Computed values

| Crystal | Space group | Case | Method | Surface energy [J/m2] |
|---|---|---|---|---|
| La2IrO6 | P21/c | (100) surface | r²SCAN | 0.69 |
| Zn2GeSiN4(10-1) | P21 | - | r²SCAN | 1.95 |